PBEsol run on CoNi2Pd2 (I4/mmm, #139) (remark: another spin order may be lower) finished: net magnetic moment = 3.52 μB per formula unit
r2SCAN run on AcCrAsF (P4/nmm) finished: net magnetic moment = 0.00 μB per formula unit
BLYP run on Ba2HfMnO6 (P4/mmm, #123) (remark: not the ground state) finished: net magnetic moment = 3.00 μB per formula unit
r2SCAN+U run on beta-Fe2O3 finished: net magnetic moment = 0.00 μB per formula unit
r2SCAN+U run on La3VO5(OH)3 (P21/m, #11) finished: net magnetic moment = 1.00 μB per formula unit
r2SCAN+rVV10 run on Pd2CrO6 (P-1, #2) finished: net magnetic moment = 2.00 μB per formula unit
vdW-DF-cx run on GaSe (P-3m1, #164) finished: net magnetic moment = 0.00 μB per formula unit
vdW-DF3-opt2 run on Bi(IO3)2Br (C2) finished: net magnetic moment = 0.00 μB per formula unit
r2SCAN run on ScCu2Si2 (I4/mmm, #139) finished: net magnetic moment = 0.00 μB per formula unit
r2SCAN+rVV10 run on Ni3GeTe2 (P63/mmc) finished: net magnetic moment = 0.00 μB per formula unit
PBE run on Ni6Si2B (P-62m, #189) finished: net magnetic moment = 0.00 μB per formula unit
B3LYP run on GdFeO3 (Pnma) (remark: in its own antiferromagnetic order) finished: net magnetic moment = 0.00 μB per formula unit
r2SCAN+rVV10 run on CdSn2Te3 (P-3m1) finished: net magnetic moment = 0.00 μB per formula unit
BEEF-vdW run on VHf2S2Se4 (C2, #5) (remark: another spin order may be lower) finished: net magnetic moment = 1.03 μB per formula unit
r2SCAN+rVV10 run on Ca2GdO3 (P-3m1, #164) finished: net magnetic moment = 0.00 μB per formula unit
LDA run on D019 Mn3Ge finished: net magnetic moment = 6.37 μB per formula unit
r2SCAN run on Fe2CoPt (P-6m2, #187) (remark: another spin order may be lower) finished: net magnetic moment = 8.27 μB per formula unit
r2SCAN run on Cu3Co9O16 (C222, #21) (remark: the magnetic order is undecided) finished: net magnetic moment = 0.01 μB per formula unit
r2SCAN+rVV10 run on RbAuCrO4 (Cmcm, #63) finished: net magnetic moment = 0.00 μB per formula unit
LDA (VWN) run on MnFeGe (Pmmn, #59) (remark: other calculations of this phase find no net moment) finished: net magnetic moment = 4.88 μB per formula unit
PBE run on CoPtGeSi (Pmm2, #25) (remark: doubtful) finished: net magnetic moment = 0.25 μB per formula unit
r2SCAN run on Ti6C2O (P42/mnm, #136) finished: net magnetic moment = 0.00 μB per formula unit
r2SCAN run on Mo2P3 (P63/mmc, #194) finished: net magnetic moment = 0.00 μB per formula unit
PBEsol run on GdAg3B (Pm-3m, #221) (remark: another spin order may be lower) finished: net magnetic moment = 7.16 μB per formula unit
r2SCAN run on MgCuO2 (P-6m2, #187) (remark: another spin order may be lower) finished: net magnetic moment = 0.51 μB per formula unit
r2SCAN run on CrNiIr6 (P4/mmm, #123) finished: net magnetic moment = 0.8 μB per formula unit
r2SCAN+rVV10 run on BaAuP (P213, #198) finished: net magnetic moment = 0.00 μB per formula unit
PBE run on Cs2AuTaSe4 (Fddd, #70) finished: net magnetic moment = 0.00 μB per formula unit
r2SCAN run on La4Mg3Co2 (P2/m, #10) finished: net magnetic moment = 0.00 μB per formula unit
BEEF-vdW run on Heusler Cu2NiSn finished: net magnetic moment = 0.00 μB per formula unit
r2SCAN run on Pa2IrAs (R-3m, #166) finished: net magnetic moment = 0.00 μB per formula unit
r2SCAN+rVV10 run on KCuBr2F (P21/m) finished: net magnetic moment = 0.00 μB per formula unit